Task: estimate the revPBE+D3 result for CsGdTe3Zn (Cmcm, no. 63).
Answer: cell volume V (24 atoms) 840.0 Å³

Task: estimate the r2SCAN result for BaIn2Rh (Cmcm, no. 63).
Answer: volume of the unit cell 418.3 Å³ and number of formula units Z 4

Q: What does r2SCAN give for AlNb6Sn (Pm-3, no. 200)?
A: The volume of the conventional unit cell is 143.9 Å³ and the number of atoms in the cell is 8.

Task: estimate the PBE result for Al2NP (R3m, no. 160).
Answer: volume of the conventional unit cell (hexagonal axes, 12 atoms) 183.4 Å³

Q: What does PW91 give for AgO2 (P4_2/mnm, no. 136)?
A: The unit cell volume (Z = 2) is 95.49 Å³.

Q: What does r²SCAN+rVV10 give for I6NaRb2Sc (Fm-3m, no. 225)?
A: The cell volume V is 1650 Å³ and the number of formula units Z is 4.

Q: What does r2SCAN give for L10 CuNi?
A: The unit cell volume is 21.78 Å³ and the number of formula units Z is 1.

Task: estimate the PBEsol result for BaCu2O2 (I4_1/amd, no. 141).
Answer: volume of the unit cell (Z = 4) 320.4 Å³

Task: estimate the LDA result for NbIrCo2 (P4/mmm).
Answer: unit cell volume (Z = 1) 49.73 Å³

Task: estimate the PBEsol result for Cl6CuDyTl2 (Fm-3m, no. 225).
Answer: unit cell volume (Z = 4) 1025 Å³

Q: What does HSE06 give for Ge3Nb5 (I4/mcm, no. 140)?
A: The conventional cell volume (Z = 4) is 530.9 Å³.

Task: estimate the r2SCAN result for Nb2Au (P4/nmm).
Answer: conventional cell volume (6 atoms) 106.9 Å³

Task: estimate the SevenNet-l3i5 (machine-learned potential) result for InGaZnO4 (Cm).
Answer: cell volume (14 atoms) 170.3 Å³

Task: estimate the PBEsol result for AuBaCd2Zn (I4mm, no. 107).
Answer: unit cell volume (10 atoms) 242.3 Å³

Q: What does optB88-vdW give for AuBiFN (P3m1, no. 156)?
A: The volume of the conventional unit cell (4 atoms) is 77.45 Å³.

Q: What does r²SCAN+rVV10 give for Cl2CsLi (P-4m2, no. 115)?
A: The conventional cell volume (16 atoms) is 431.4 Å³.

Q: What does r2SCAN give for Cu5InO4 (P2/c, no. 13)?
A: The unit cell volume (Z = 8) is 1014 Å³.

Q: What does r2SCAN give for CeLa2O13Th4 (P1, no. 1)?
A: The unit cell volume (Z = 1) is 310.8 Å³ and the volume per atom is 15.54 Å³.

Task: estimate the PBEsol result for AuNi3 (Pmmm).
Answer: cell volume V (Z = 1) 48.46 Å³ and volume per atom 12.11 Å³

Q: What does PBEsol give for copper tetraiodomercurate (P-42m, no. 111)?
A: The unit cell volume is 224.8 Å³, the number of formula units Z is 1 and the volume per atom is 32.11 Å³.

Task: estimate the PBEsol result for CoRh3 (Pm-3m, no. 221).
Answer: unit cell volume 51.58 Å³, number of formula units Z 1 and volume per atom 12.89 Å³

Task: estimate the MACE-MPA-0+D3(BJ) (machine-learned potential) result for SrRhO6Br (P312).
Answer: unit-cell volume 127.6 Å³, number of atoms in the cell 9 and volume per atom 14.18 Å³

Task: estimate the r2SCAN result for Ge2La6RhS14 (P1, no. 1).
Answer: cell volume (23 atoms) 542.3 Å³

Task: estimate the PBEsol result for PbGe3O8 (Cmmm).
Answer: cell volume V (24 atoms) 252.4 Å³ and volume per atom 10.52 Å³